LiNaO (F-43m) by GGA-PBE → cell volume (Z = 4) 141.3 Å³
TaLuN2O (Pmc21) by MACE-MPA-0 (machine-learned potential) → cell volume (10 atoms) 128.3 Å³
NiV (P4/mmm) by MEAM (force field) → cell volume 24.75 Å³, number of formula units Z 1
Bi2RbBr7 (P-1) by r2SCAN+rVV10 → cell volume (Z = 2) 699.0 Å³
In3RbS5 (P2/m) by HSE → cell volume 681.2 Å³, number of formula units Z 3
MoSi2-type AlAu2 by EAM (force field) → cell volume (6 atoms) 104.2 Å³, volume per atom 17.37 Å³
Au4AgMg (C2/m) by r²SCAN → cell volume (12 atoms) 208.8 Å³
rock-salt niobium(IV) carbide by GGA-PBEsol → cell volume 88.08 Å³, number of formula units Z 4